Calculated properties

Ba6PdAgAu2 (R3); r2SCAN; resistivity–mean free path product along the worst axis 51.9 ×10⁻¹⁶ Ω m²
Y$_{2}$RhPt$_{3}$Ga$_{4}$ (#115); r2SCAN; resistivity–mean free path product along the worst axis 17.6 ×10⁻¹⁶ Ω m²
Ti$_{3}$Pd$_{2}$In$_{2}$ (#166); r2SCAN; resistivity–mean free path product along the worst axis 30.1 ×10⁻¹⁶ Ω m²; spin polarization of the current 6 %
Sr$_{5}$CaMg (#123); r2SCAN; resistivity–mean free path product along the worst axis 159 ×10⁻¹⁶ Ω m²
SrRh2P2 (I4/mmm); r2SCAN; resistivity–mean free path product along the worst axis 17.9 ×10⁻¹⁶ Ω m²
Sc$_{4}$Co (#141); r2SCAN; resistivity–mean free path product along the worst axis 25.1 ×10⁻¹⁶ Ω m²; spin polarization of the current 30 %
MnNiP$_{4}$ (#10); r2SCAN; resistivity–mean free path product along the worst axis 208 ×10⁻¹⁶ Ω m²
TiFe$_{4}$Al$_{3}$ (#123); r2SCAN; resistivity–mean free path product along the worst axis 22.6 ×10⁻¹⁶ Ω m²
Rb$_{2}$Zn$_{3}$AcF$_{12}$ (#166); r2SCAN; resistivity–mean free path product along the worst axis 895 ×10⁻¹⁶ Ω m²; spin polarization of the current -100 %
LaNiPd$_{2}$Ga$_{4}$ (#166); r2SCAN; resistivity–mean free path product along the worst axis 32.0 ×10⁻¹⁶ Ω m²
Mg$_{12}$ZnGa$_{3}$ (#123); r2SCAN; resistivity–mean free path product along the worst axis 13.0 ×10⁻¹⁶ Ω m²
La$_{3}$Rh$_{2}$Al$_{4}$ (#12); r2SCAN; resistivity–mean free path product along the worst axis 29.5 ×10⁻¹⁶ Ω m²
HfPtAl (P-62c); r2SCAN; resistivity–mean free path product along the worst axis 53.6 ×10⁻¹⁶ Ω m²
Ce$_{8}$CN$_{3}$Cl$_{4}$ (#166); r2SCAN; resistivity–mean free path product along the worst axis 56.8 ×10⁻¹⁶ Ω m²
LaMgRuIn$_{3}$ (#51); r2SCAN; resistivity–mean free path product along the worst axis 25.1 ×10⁻¹⁶ Ω m²
TiNbMn$_{2}$ (#123); r2SCAN; resistivity–mean free path product along the worst axis 9.84 ×10⁻¹⁶ Ω m²; spin polarization of the current -22 %
Ge$_{13}$Si$_{18}$P (#6); r2SCAN; resistivity–mean free path product along the worst axis 510 ×10⁻¹⁶ Ω m²
La$_{4}$Ni$_{13}$C$_{4}$ (#65); r2SCAN; resistivity–mean free path product along the worst axis 32.1 ×10⁻¹⁶ Ω m²
Y$_{6}$Rh$_{2}$O (#14); r2SCAN; resistivity–mean free path product along the worst axis 46.5 ×10⁻¹⁶ Ω m²; spin polarization of the current -1 %
Y2RhZn16 (R3m); r2SCAN; resistivity–mean free path product along the worst axis 23.0 ×10⁻¹⁶ Ω m²
HfTi2NiCu2Al3 (Amm2); r2SCAN; resistivity–mean free path product along the worst axis 49.9 ×10⁻¹⁶ Ω m²
Rb$_{2}$Mo$_{3}$As$_{3}$ (#187); r2SCAN+rVV10; resistivity–mean free path product along the worst axis 195 ×10⁻¹⁶ Ω m²
Pd$_{2}$Ag$_{9}$Au (#2); r2SCAN; resistivity–mean free path product along the worst axis 11.9 ×10⁻¹⁶ Ω m²
BaCuIn$_{3}$ (#107); r2SCAN; resistivity–mean free path product along the worst axis 20.1 ×10⁻¹⁶ Ω m²